Simulation summary

With HSE06, we obtain for Ba$_2$Zn$_2$AsSbF$_2$ [P4mm] ([100] axis strained uniaxially by -0.5%) an average volume per atom of 23.0 Å^3/atom.
With r²SCAN, we obtain for Hf substituting for Ti in TiTa6W [Pm-3] (1 in 4) an average DOS within approximately ±0.4 eV of the Fermi level of 0.903 states/eV per atom.
Calculations on CsAgBiBr$_5$ [C2/c] with r2SCAN+rVV10 yield an Ag–Br nearest-neighbor distance of 2.67 Å, a Bi–Br nearest-neighbor distance of 2.85 Å and a Cs–Br nearest-neighbor distance of 3.52 Å.
With r²SCAN, we obtain for MnFe$_2$NiN [P4/mmm] a site-projected magnetic moment of Mn of 3.08 μ_B, a site-projected magnetic moment of Fe of 2.63 μ_B and a site-projected magnetic moment of Ni of 0.84 μ_B.
Calculations on SrZnF$_4$(101) (I4$_1$/a) on top of InGaN$_2$(010) (Pmc2$_1$) [wurtzite (10-10)] with r2SCAN+rVV10 yield a W$_{sep}$ of 1.53 J/m2, a smallest cross-interface atomic separation of 1.87 Å and a potential step due to the interface dipole of 0.39 eV.
With r²SCAN, we obtain for ScZr5Al3 [P63/mcm] a G of 58.2 GPa, a modulus of elasticity of 146 GPa, a negative ratio of transverse to axial strain of 0.26, a density of 5.20 g/cm³, a bulk modulus (K) of 101 GPa and a universal anisotropy of 0.19.
With r2SCAN+rVV10, we obtain for BaSr$_2$MnS$_4$ [Cmcm] a stiffness coefficient c$_{44}$ of 14.4 GPa, a stiffness coefficient c$_{55}$ of 28.4 GPa and a stiffness coefficient c$_{66}$ of 36.6 GPa.
With HSE06, we obtain for Tl$_2$TcOF$_5$ [Fmm2] a calculated band-gap energy of 1.39 eV.
With r2SCAN with HSE06 band edges, we obtain for Mg on Al's site in CuMg2AlSe4 [I-42m] (remark: further charges may be stable) an acceptor ionization energy (0/-1) of 0.63 eV and an acceptor level (0/-1) below E$_c$ of 2.09 eV.
Calculations on Co$_3$Pd [Pm$\bar{3}$m] with r²SCAN yield a site-projected magnetic moment of Co of 2.08 μ_B and a site-projected magnetic moment of Pd of 0.25 μ_B.
With r2SCAN+rVV10, we obtain for MgBeSn$_2$As$_4$ [I$\bar{4}$] (temp. 300 K) a κ$_{lat}$ of 16 W/m·K, a lattice thermal conductivity κ$_{pure}$ of isotopically pure material of 17 W/m·K, a lattice thermal conductivity including grain-boundary scattering (100 nm grains) of 5.9 W/m·K, a thermal diffusivity due to phonons of 10 mm²/s, a heat capacity at constant volume (C$_v$) of 1.53 MJ/(m³ K) and a specific-heat-weighted anharmonic phonon linewidth in percent of frequency of 0.57.
Calculations on Ba$_3$Ir(CN)$_3$ [P6$_3$/m] with HSE06 + spin-orbit coupling yield an intrinsic S$_{aa}$(600 K) of -797 μV/K, an intrinsic S$_{aa}$(900 K) of -584 μV/K, an undoped c-axis Seebeck coefficient at 600 K of 316 μV/K and an undoped c-axis Seebeck coefficient at 900 K of 236 μV/K.
With r²SCAN, we obtain for Tl3In5Se8 [P422] a net spin moment of 0.00 μB/atom.
With HSE06, we obtain for Ag on Zn's site next to Li on Zn's site in wurtzite ZnO [P63mc] a net spin moment at charge 0 of 2 μ_B, a net spin moment at charge -1 of 1 μ_B and a net spin moment at charge -2 of 0 μ_B.
With r2SCAN+rVV10 with HSE06 band edges, we obtain for an indium vacancy (VIn) in Ba$_4$In$_2$Te$_2$Se$_5$ [P4/mbm] (optimal growth conditions for forming the defect) a formation energy at the VBM for charge state -3 of 5.47 eV.
Calculations on ScMg$_{14}$Zr [P4/mmm] with r²SCAN yield a small-sphere absorption in water over the 400–700 nm range of 13 μm²/μm³ and a small-sphere absorption in water over the 700–1350 nm range of 3.1 μm²/μm³.